First-principles data

We ran r2SCAN on Ba2Ag5Ga3 [P-4m2] and found that its shear modulus is 18.0 GPa, its Young's modulus (Y) is 48.7 GPa, its ν is 0.35, its theoretical density is 7.18 g cm⁻³, its bulk modulus B is 53.9 GPa and its universal anisotropy index A^U is 0.56. When NiNb2O6 [C2/c, monoclinic] is calculated with r²SCAN+U, the shear modulus is 27 GPa and the Young's modulus (Y) is 67 GPa. We ran r2SCAN on Sc2ZrNiAg2Al3 [Amm2, orthorhombic] and found that its shear modulus is 49.3 GPa, its Young's modulus (Y) is 129 GPa, its ν is 0.30, its theoretical density is 5.57 g cm⁻³, its bulk modulus B is 109 GPa and its universal anisotropy index A^U is 0.87. When Co2In2O7 [I41/amd, tetragonal] is calculated with r²SCAN+U, the shear modulus is 100 GPa, the Young's modulus (Y) is 262 GPa, the ν is 0.30, the theoretical density is 6.84 g cm⁻³, the bulk modulus B is 222 GPa and the universal anisotropy index A^U is 0.09. When HfNb3Al2C2 [P63/mmc, hexagonal] is calculated with r2SCAN, the shear modulus is 116 GPa and the Young's modulus (Y) is 286 GPa. When CaCu2Ga3 [P6/mmm] is calculated with r2SCAN, the shear modulus is 56.8 GPa, the Young's modulus (Y) is 140 GPa, the ν is 0.23, the theoretical density is 6.30 g cm⁻³, the bulk modulus B is 86.0 GPa and the universal anisotropy index A^U is 0.11. When V6MnGe [Pm-3, cubic] is calculated with r2SCAN, the shear modulus is 102 GPa, the Young's modulus (Y) is 254 GPa, the ν is 0.25, the theoretical density is 6.87 g cm⁻³, the bulk modulus B is 166 GPa and the universal anisotropy index A^U is 0.04. When Mg2AlTaN4 [Pmn21, orthorhombic] is calculated with r2SCAN, the shear modulus is 72.1 GPa, the Young's modulus (Y) is 187 GPa, the ν is 0.29, the theoretical density is 5.26 g cm⁻³, the bulk modulus B is 148 GPa and the universal anisotropy index A^U is 0.27. When YScF6 [Fm-3m, cubic] is calculated with r2SCAN, the shear modulus is 35.7 GPa, the Young's modulus (Y) is 94.2 GPa, the ν is 0.32, the theoretical density is 2.79 g cm⁻³, the bulk modulus B is 87.1 GPa and the universal anisotropy index A^U is 7.5. When La2AgAl5 [Cmcm, orthorhombic] is calculated with r2SCAN, the shear modulus is 36.6 GPa, the Young's modulus (Y) is 93.5 GPa, the ν is 0.28, the theoretical density is 4.83 g cm⁻³ and the bulk modulus B is 70.0 GPa. We ran r2SCAN on ZrNiRuZn [Pmmm] and found that its shear modulus is 73.2 GPa, its Young's modulus (Y) is 193 GPa, its ν is 0.32, its theoretical density is 9.07 g cm⁻³, its bulk modulus B is 176 GPa and its universal anisotropy index A^U is 0.61. We ran r²SCAN+U on MnSiO3 [C2/c, monoclinic] and found that its shear modulus is 46 GPa and its Young's modulus (Y) is 119 GPa. When Sr4Nb2O9 [P63/m, hexagonal] is calculated with r2SCAN, the shear modulus is 43.4 GPa, the Young's modulus (Y) is 113 GPa, the ν is 0.30, the theoretical density is 4.80 g cm⁻³, the bulk modulus B is 90.1 GPa and the universal anisotropy index A^U is 0.18. When In4Hf3O12 [R3] is calculated with r2SCAN, the shear modulus is 76 GPa and the Young's modulus (Y) is 202 GPa. When Ba4HfP4 [P-43n, cubic] is calculated with r²SCAN+rVV10, the shear modulus is 19.0 GPa, the Young's modulus (Y) is 49.9 GPa, the ν is 0.31, the theoretical density is 4.79 g cm⁻³, the bulk modulus B is 44.8 GPa and the universal anisotropy index A^U is 0.11. When VCuAl [P4/nmm, tetragonal] is calculated with r2SCAN, the shear modulus is 80.8 GPa, the Young's modulus (Y) is 206 GPa, the ν is 0.27, the theoretical density is 5.92 g cm⁻³, the bulk modulus B is 152 GPa and the universal anisotropy index A^U is 0.92.